| Compound | Space group | System | Functional | Remark | Result |
|---|---|---|---|---|---|
| Cr2Pd9Pt | P4/mmm | - | r2SCAN | - | field gradient Vzz (Cr) 0.44 ×10²¹ V/m²; field gradient's asymmetry (Cr) 0.00; quadrupole coupling size (Cr) 1.60 MHz; highest NQR line (Cr) 0.798 MHz |
| rock-salt YbSe | Fm-3m | - | HSEsol | - | isotropic shear modulus 39.5 GPa; isotropic Young's modulus 95.0 GPa; isotropic Poisson's ratio 0.203; elastic constant C11 133 GPa; elastic constant C12 13.3 GPa; elastic constant C13 13.3 GPa |
| Li2SrSiO4 | P3121 | - | r2SCAN | - | field gradient Vzz (Li) -0.14 ×10²¹ V/m²; field gradient's asymmetry (Li) 0.50; quadrupole coupling size (Li) 0.136 MHz; highest NQR line (Li) 0.071 MHz; field gradient Vzz (Sr) -6.04 ×10²¹ V/m²; field gradient's asymmetry (Sr) 0.88 |
| Li6Ce2UN6 | P-31m | - | r2SCAN | - | calculated band gap with spin-orbit coupling 0.00 eV |
| KAg2Sb2 | C2/m | - | r2SCAN+rVV10 | - | unscreened plasma energy of free electrons 3.77 eV; least unscreened plasma energy over polarisations 3.20 eV; lowest plasmon 11.18 eV; sunlight absorbed by an opaque piece 59 %; daylight through a 10 nm film 32 %; width of hyperbolic range 0.00 eV |
| Pb3ZrTi2O9 | Pmm2 | Mn_Zr, Δμ at the growth limit of lowest defect ΔH_f | r2SCAN with HSE06 band edges | further charges may be stable | formation energy with Fermi level at valence band top (charge +1) 0.03 eV; formation energy with Fermi level at valence band top (charge 0) 0.28 eV; formation energy with Fermi level at valence band top (charge -1) 1.96 eV; formation energy with Fermi level at valence band top (charge -2) 4.23 eV |
| GaAlSb2 | I-42d | at 300 K | r2SCAN+rVV10 | - | lattice thermal conductivity (a) 43 W/(m K); lattice thermal conductivity (b) 43 W/(m K); lattice thermal conductivity (c) 40 W/(m K) |
| LaZr2Co2 | I4/mmm | - | r2SCAN | - | energy of formation -0.05 eV per atom |
| SrPdBi3 | Pmn21 | - | r2SCAN+rVV10 | - | resistivity times mean free path along worst axis 24.9 ×10⁻¹⁶ Ω m² |
| Pna21 BeSiN2(010) on Fm-3m CaO(100) | - | - | r2SCAN+rVV10 with HSE06 band edges | - | valence offset (film less substrate) 1.44 eV; conduction offset (film less substrate) 2.63 eV |
| cubic ZrO2 (110) with a cubic CuBr (110) overlayer | - | - | r2SCAN+rVV10 | - | work of separation 0.650 J/m²; shortest distance across 1.88 Å; interface dipole 1.58 eV |
| HfZrPtTe5S | Cm | - | r2SCAN+rVV10 | - | energy of formation -0.82 eV per atom |
| C14H18O3 | P21 | - | r2SCAN+rVV10 | - | electron density of states mass 6.6 m_e; effective density of conduction states at 300 K 4.2e+20 per cm³; distance to the next conduction band 0.04 eV; hole mass 13 m_e; hole density of states mass 8.6 m_e; effective density of valence states at 300 K 6.4e+20 per cm³ |
| CdZnSn2As4 | I-4 | (001) surface, ending in half a plane of As over CdSn, from the bulk band edges | r2SCAN+rVV10 | - | surface ionization energy 5.07 eV |
| La4FeRu3As4O4 | P-4m2 | - | r2SCAN | - | electrons per atom (filled shells, O 2p) 4.7; band centre from the Fermi level (filled shells, O 2p) -4.07 eV |
| Fe2Ni3Ge | P-3m1 | - | MS1 | doubtful: the cells may differ in a second way, such as a distortion that only some of them made, so their differences needn't come from the stated change | net moment 1.17 μB per atom |
| ZrAgSn2 | P4/nmm | - | PBEsol + SOC | - | resistivity at 300 K (a) 26 μΩ cm; resistivity at 300 K (c) 41 μΩ cm |
| RbIn2NpBr6 | R3 | - | r2SCAN+U | - | energy above hull 50 meV/atom; density 4.18 g/cm³ |
| TlAgTiTe3 | P21/m | - | r2SCAN+rVV10 | - | energy above hull 6 meV/atom; cohesive energy 3.52 eV/atom; density 7.36 g/cm³; formation energy with spin-orbit coupling -0.505 eV/atom |
| Pm-3m RuAl(100) on Fm-3m KCl(100) | - | - | r2SCAN+rVV10 | - | shortest distance across 2.55 Å; interface dipole 2.13 eV |
| CoTaO4 | I41md | - | r2SCAN+U | - | largest altermagnetic splitting 0.38 eV; mean altermagnetic splitting 0.070 eV |
| Ba3Sr12La | P4/mmm | - | r2SCAN | - | volume 57.0 Å³ per atom |
| Mg2ZnO3 | Cmcm | - | HSE06 | - | calculated least direct gap 4.48 eV; density 4.03 g/cm³; energy above competing phases 55 meV/atom |
| YNi12B6 | R-3m | - | r2SCAN | - | width of hyperbolic range 0.00 eV; mean interband ε2 from 800 to 2500 nm 44 |